DFT results

Task: estimate the r²SCAN result for trigonal Sr₆Rh₂Pd (P-31m, No. 162).
Answer: states at the Fermi level per eV per atom of its element (Sr 4d) 0.41, states at the Fermi level per eV per atom of its element (Rh 4d) 0.15 and states at the Fermi level per eV per atom of its element (Pd 4d) 0.034

Q: What does r²SCAN give for Ti3S (P42/n)?
A: The states at the Fermi level per eV per atom of its element (Ti 3d) is 0.84 and the states at the Fermi level per eV per atom of its element (S 3p) is 0.039.

Task: estimate the r²SCAN result for ScMgZnAl (Pmmm).
Answer: states at the Fermi level per eV per atom of its element (Sc 3d) 0.70, states at the Fermi level per eV per atom of its element (Zn 3d) 0.010 and states at the Fermi level per eV per atom of its element (Al 3p) 0.28

Q: What does r2SCAN+rVV10 give for orthorhombic MnSnS₃ (Pnma, No. 62)?
A: The states at the Fermi level per eV per atom of its element (Mn 3d) is 0.28, the states at the Fermi level per eV per atom of its element (Sn 5s) is 0.056, the states at the Fermi level per eV per atom of its element (Sn 5p) is 0.063 and the states at the Fermi level per eV per atom of its element (S 3p) is 0.17.

Task: estimate the r²SCAN result for CrU2Se6 (P21/c).
Answer: states at the Fermi level per eV per atom of its element (Cr 3d) 0.17, states at the Fermi level per eV per atom of its element (U 6d) 0.060, states at the Fermi level per eV per atom of its element (U 5f) 1.04 and states at the Fermi level per eV per atom of its element (Se 4p) 0.22

Q: What does r²SCAN give for SrAgIn6 (P4/mmm)?
A: The states at the Fermi level per eV per atom of its element (Sr 4d) is 0.25, the states at the Fermi level per eV per atom of its element (Ag 4d) is 0.027, the states at the Fermi level per eV per atom of its element (In 5s) is 0.061 and the states at the Fermi level per eV per atom of its element (In 5p) is 0.22.

Task: estimate the r²SCAN result for orthorhombic NiPt₃ (Imm2, No. 44).
Answer: states at the Fermi level per eV per atom of its element (Ni 3d) 0.70 and states at the Fermi level per eV per atom of its element (Pt 5d) 0.92

Task: estimate the r²SCAN result for Sr2AuGa4Al3 (P-4m2).
Answer: states at the Fermi level per eV per atom of its element (Sr 4d) 0.24, states at the Fermi level per eV per atom of its element (Au 5d) 0.11, states at the Fermi level per eV per atom of its element (Ga 4s) 0.039, states at the Fermi level per eV per atom of its element (Ga 4p) 0.29 and states at the Fermi level per eV per atom of its element (Al 3p) 0.18

Task: estimate the r²SCAN result for monoclinic La₈Cu₂In (C2/m, No. 12).
Answer: states at the Fermi level per eV per atom of its element (La 5d) 0.80, states at the Fermi level per eV per atom of its element (La 4f) 0.090, states at the Fermi level per eV per atom of its element (Cu 3d) 0.077, states at the Fermi level per eV per atom of its element (In 5s) 0.025 and states at the Fermi level per eV per atom of its element (In 5p) 0.38

Q: What does r²SCAN give for trigonal TiPd₇Cu₄ (P-3m1, No. 164)?
A: The states at the Fermi level per eV per atom of its element (Ti 3d) is 1.04, the states at the Fermi level per eV per atom of its element (Pd 4d) is 0.33 and the states at the Fermi level per eV per atom of its element (Cu 3d) is 0.16.

Task: estimate the r²SCAN result for orthorhombic Sr₂AgAu (Pmc2₁, No. 26).
Answer: states at the Fermi level per eV per atom of its element (Sr 4d) 0.56, states at the Fermi level per eV per atom of its element (Ag 4d) 0.024 and states at the Fermi level per eV per atom of its element (Au 5d) 0.034